{"formula": "SiSeS", "sg": "#12", "xc": "r2SCAN+rVV10", "total spin moment [μB/formula unit]": 0.00}
{"formula": "Nb₄CoZn intermetallic", "sg": "#124", "xc": "GGA-PBEsol", "total spin moment [μB/formula unit]": 0.00}
{"formula": "tantalum nickel carbide Ta₄Ni₂C", "sg": "#227", "xc": "r²SCAN", "total spin moment [μB/formula unit]": 0.00}
{"formula": "BaP2", "sg": "P21/c", "xc": "r²SCAN", "total spin moment [μB/formula unit]": 0.00}
{"formula": "hafnium nickel iridium hydride Hf₂NiIrH₂", "sg": "#2", "xc": "r²SCAN", "total spin moment [μB/formula unit]": 0.00}
{"formula": "yttrium rhodium boride YRhB₄", "sg": "#65", "xc": "r²SCAN", "total spin moment [μB/formula unit]": 0.00}
{"formula": "lanthanum palladium boride La₂Pd₈B", "sg": "#38", "xc": "r²SCAN", "total spin moment [μB/formula unit]": 0.00}
{"formula": "barium magnesium cobalt oxide BaMgCo₄O₇", "sg": "#44", "xc": "r2SCAN+U", "total spin moment [μB/formula unit]": 2.00}
{"formula": "Mn₃Co₃Ni₂ intermetallic", "sg": "#99", "xc": "DFT-LDA", "remark": "doubtful; another spin order may be lower", "total spin moment [μB/formula unit]": 4.48}
{"formula": "rubidium gold selenide RbAuSe₂", "sg": "#47", "xc": "HSE", "total spin moment [μB/formula unit]": 0.00}
{"formula": "Co2MnSn", "sg": "Fm-3m", "xc": "r2SCAN+D4", "total spin moment [μB/formula unit]": 5.18}
{"formula": "strontium platinum silicide SrPtSi₂", "sg": "#63", "xc": "r2SCAN+rVV10", "total spin moment [μB/formula unit]": 0.00}
{"formula": "platinum selenide Pt₂Se", "sg": "#62", "xc": "r²SCAN", "total spin moment [μB/formula unit]": 0.00}
{"formula": "ZrBr₂Cl₂", "sg": "#65", "xc": "HSE06+D3", "total spin moment [μB/formula unit]": 0.00}
{"formula": "AcAlGeO₅", "sg": "#55", "xc": "r²SCAN", "total spin moment [μB/formula unit]": 0.00}
{"formula": "ScGa intermetallic", "sg": "#63", "xc": "GGA-PBEsol", "total spin moment [μB/formula unit]": 0.00}